Simulation summary

Formula & Symmetry & Case & Method & Remark & Result \\
\hline
cubic Ag$_3$TaS$_4$ & P$\bar{4}$3m, No. 215 & Cl atom occupying a S lattice site, at the chemical potential limit most favorable to the defect & r2SCAN+rVV10 with HSE06 band edges & - & energy of formation for net charge +1 with the electron chemical potential at the VBM 0.42 eV; energy of formation for net charge 0 with the electron chemical potential at the VBM 2.07 eV; energy of formation for net charge -1 with the electron chemical potential at the VBM 3.45 eV \\
cubic SrSnF$_6$ & Fm$\bar{3}$m, No. 225 & Sb atom occupying a Sn lattice site, at the chemical potential limit most favorable to the defect & r2SCAN with HSE06 band edges & - & energy of formation for net charge +1 with the electron chemical potential at the VBM -4.42 eV; energy of formation for net charge -1 with the electron chemical potential at the VBM 7.09 eV \\
monoclinic Ag$_2$Al$_2$SeS$_3$ & C2, No. 5 & Se-on-Al antisite, at the chemical potential limit most favorable to the defect & r2SCAN with HSE06 band edges & - & energy of formation for net charge +2 with the electron chemical potential at the VBM 2.00 eV; energy of formation for net charge +1 with the electron chemical potential at the VBM 1.53 eV; energy of formation for net charge 0 with the electron chemical potential at the VBM 2.47 eV; energy of formation for net charge -1 with the electron chemical potential at the VBM 3.87 eV; energy of formation for net charge -2 with the electron chemical potential at the VBM 6.54 eV; energy of formation for net charge -3 with the electron chemical potential at the VBM 9.22 eV \\
β-strontium cyanamide & - & O atom occupying a N lattice site, at the chemical potential limit most favorable to the defect & r2SCAN with HSE06 band edges & - & energy of formation for net charge +1 with the electron chemical potential at the VBM -0.58 eV; energy of formation for net charge 0 with the electron chemical potential at the VBM 2.41 eV; energy of formation for net charge -1 with the electron chemical potential at the VBM 5.57 eV \\
rhombohedral STO (SrTiO$_3$) & R$\bar{3}$c, No. 167 & O self-interstitial, at the chemical potential limit most favorable to the defect & r2SCAN with HSE06 band edges & further charges may be stable; By its imaginary polar vibration the perfect crystal would distort at 0 K, and these numbers are for the undistorted form & energy of formation for net charge 0 with the electron chemical potential at the VBM 2.81 eV; energy of formation for net charge -1 with the electron chemical potential at the VBM 5.30 eV; energy of formation for net charge -2 with the electron chemical potential at the VBM 7.10 eV \\
monoclinic Ta$_2$PdS$_6$ & C2/m, No. 12 & Cl atom occupying a S lattice site, 4i, frac. coords. 0.34 0 0.46, growth conditions minimizing the defect's E$_{form}$ & r2SCAN+rVV10 with HSE06 band edges & - & energy of formation for net charge +1 with the electron chemical potential at the VBM 0.13 eV; energy of formation for net charge 0 with the electron chemical potential at the VBM 0.42 eV \\
triclinic RuSi$_4$P$_4$ & P1, No. 1 & O atom occupying a P lattice site, Wyckoff 1a (0.77, 0.64, 0.56), at the chemical potential limit that most favors the defect & r2SCAN with HSE06 band edges & further charges may be stable & energy of formation for net charge +1 with the electron chemical potential at the VBM 1.53 eV; energy of formation for net charge 0 with the electron chemical potential at the VBM 3.07 eV; energy of formation for net charge -1 with the electron chemical potential at the VBM 4.55 eV; energy of formation for net charge -2 with the electron chemical potential at the VBM 6.82 eV; energy of formation for net charge -3 with the electron chemical potential at the VBM 9.32 eV \\
monoclinic AuAsO$_4$ & C2/c, No. 15 & C atom occupying an O lattice site, 8f site at (0.02, 0.23, 0.07), in equilibrium with the host's decomposition products & r2SCAN with HSE06 band edges & further charges may be stable & energy of formation for net charge +2 with the electron chemical potential at the VBM 3.98 eV; energy of formation for net charge +1 with the electron chemical potential at the VBM 4.76 eV; energy of formation for net charge 0 with the electron chemical potential at the VBM 5.50 eV \\
orthorhombic barium zinc fluoride (BaZnF$_4$) & Cmc2$_1$, No. 36 & S atom occupying a F lattice site, Wyckoff 4a (0, 0.08, 0.55), at the chemical potential limit that most favors the defect & r2SCAN with HSE06 band edges & further charges may be stable & energy of formation for net charge 0 with the electron chemical potential at the VBM 2.50 eV; energy of formation for net charge -1 with the electron chemical potential at the VBM 5.57 eV \\
orthorhombic Rb$_2$Te$_3$ & Pnma, No. 62 & Rb monovacancy, at the chemical potential limit most favorable to the defect & r2SCAN+rVV10 with HSE06 band edges & further charges may be stable & energy of formation for net charge -1 with the electron chemical potential at the VBM 1.27 eV \\
monoclinic KNd(SO$_4$)$_2$·H$_2$O & P2$_1$/c, No. 14 & N atom occupying an O lattice site, at (0.3, 0.54, 0.53), Wyckoff 4e, for the growth condition that minimizes the defect's E$_f$ & r2SCAN with HSE06 band edges & - & energy of formation for net charge +1 with the electron chemical potential at the VBM 1.20 eV; energy of formation for net charge 0 with the electron chemical potential at the VBM 3.38 eV; energy of formation for net charge -1 with the electron chemical potential at the VBM 6.90 eV \\
tetragonal LiCuO & I4/mmm, No. 139 & N atom occupying an O lattice site, at the chemical potential limit most favorable to the defect & r2SCAN with HSE06 band edges & - & energy of formation for net charge 0 with the electron chemical potential at the VBM 3.10 eV; energy of formation for net charge -1 with the electron chemical potential at the VBM 4.29 eV \\
cubic bismuth platinate (Bi$_2$Pt$_2$O$_7$) & Fd$\bar{3}$m, No. 227 & N atom occupying an O lattice site, 48f site at (0.42, 0.12, 0.12), in equilibrium with the host's decomposition products & r2SCAN with HSE06 band edges & - & energy of formation for net charge 0 with the electron chemical potential at the VBM 3.49 eV; energy of formation for net charge -1 with the electron chemical potential at the VBM 3.75 eV \\
orthorhombic ordered Hg$_{0.25}$Cd$_{0.75}$Se & Pmn2$_1$, No. 31 & Cd monovacancy, 4b lattice site, (x, y, z) = (0.25, 0.67, 0.0), growth limit where this defect forms most easily & r2SCAN+rVV10 with HSE06 band edges & - & energy of formation for net charge -2 with the electron chemical potential at the VBM 2.86 eV \\
orthorhombic Ca$_5$Ga$_6$O$_{14}$ & Cmc2$_1$, No. 36 & Si atom occupying a Ga lattice site, 8b lattice site, (x, y, z) = (0.14, 0.15, 0.74), growth limit where this defect forms most easily & r2SCAN with HSE06 band edges & further charges may be stable & energy of formation for net charge +1 with the electron chemical potential at the VBM -2.91 eV; energy of formation for net charge -1 with the electron chemical potential at the VBM 6.78 eV \\
rhombohedral ordered In$_{1.5}$Al$_{0.5}$O$_3$ & R$\bar{3}$, No. 148 & Co atom occupying an In lattice site, at the chemical potential limit most favorable to the defect & r2SCAN with HSE06 band edges & further charges may be stable & energy of formation for net charge +2 with the electron chemical potential at the VBM -0.75 eV; energy of formation for net charge +1 with the electron chemical potential at the VBM -0.12 eV; energy of formation for net charge 0 with the electron chemical potential at the VBM 1.09 eV; energy of formation for net charge -1 with the electron chemical potential at the VBM 3.51 eV \\
cubic copper(I) nitride & - & Li atom occupying a Cu lattice site, chemical potential limit: equilibrium with host decomposition phases & r2SCAN with HSE06 band edges & Its formation energy is below zero at every Fermi level, so either the crystal takes up this defect in bulk, or a competing phase that would limit it isn't listed & energy of formation for net charge 0 with the electron chemical potential at the VBM -0.59 eV \\
trigonal ordered ZnTe$_{0.5}$Se$_{0.5}$ & P3m1, No. 156 & Se-on-Te antisite, at the chemical potential limit most favorable to the defect & r2SCAN+rVV10 with HSE06 band edges & - & energy of formation for net charge 0 with the electron chemical potential at the VBM -0.08 eV \\
trigonal Mg$_2$Ga$_2$SeS$_4$ & P$\bar{3}$m1, No. 164 & S-on-Se antisite, at the chemical potential limit most favorable to the defect & r2SCAN+rVV10 with HSE06 band edges & Its formation energy is below zero at every Fermi level, so either the crystal takes up this defect in bulk, or a competing phase that would limit it isn't listed & energy of formation for net charge +1 with the electron chemical potential at the VBM 0.05 eV; energy of formation for net charge 0 with the electron chemical potential at the VBM -0.27 eV \\
ZnSc$_2$S$_4$ thiospinel & - & Zn-on-Sc antisite, at the chemical potential limit most favorable to the defect & r2SCAN with HSE06 band edges & - & energy of formation for net charge +1 with the electron chemical potential at the VBM 1.83 eV; energy of formation for net charge 0 with the electron chemical potential at the VBM 1.93 eV; energy of formation for net charge -1 with the electron chemical potential at the VBM 2.17 eV \\
cubic Ru$_2$HfSi & Fm$\bar{3}$m, No. 225 & Ru monovacancy, at the chemical potential limit most favorable to the defect & r2SCAN with HSE06 band edges & further charges may be stable & energy of formation for net charge -2 with the electron chemical potential at the VBM 0.92 eV \\
triclinic C$_{11}$H$_{10}$Cu$_2$I$_2$N$_2$S & P$\bar{1}$, No. 2 & I monovacancy, 2i site at (0.4, 0.23, 0.56), in equilibrium with the host's decomposition products & r2SCAN+rVV10 with HSE06 band edges & further charges may be stable & energy of formation for net charge +1 with the electron chemical potential at the VBM 0.15 eV; energy of formation for net charge -1 with the electron chemical potential at the VBM 5.49 eV \\
tetragonal Cu$_3$Ga$_3$SiSe$_8$ & P$\bar{4}$, No. 81 & P atom occupying a Si lattice site, at the chemical potential limit most favorable to the defect & r2SCAN with HSE06 band edges & - & energy of formation for net charge +1 with the electron chemical potential at the VBM -0.20 eV; energy of formation for net charge 0 with the electron chemical potential at the VBM 0.95 eV; energy of formation for net charge -1 with the electron chemical potential at the VBM 2.19 eV \\
wurtzite AlN & P63mc & B on N's site, in the growth that favours it most & r2SCAN with HSE06 band edges & - & energy of formation for net charge +4 with the electron chemical potential at the VBM -1.86 eV; energy of formation for net charge +3 with the electron chemical potential at the VBM -0.67 eV; energy of formation for net charge +1 with the electron chemical potential at the VBM 2.13 eV; energy of formation for net charge 0 with the electron chemical potential at the VBM 4.26 eV; energy of formation for net charge -1 with the electron chemical potential at the VBM 7.27 eV; energy of formation for net charge -2 with the electron chemical potential at the VBM 11.11 eV \\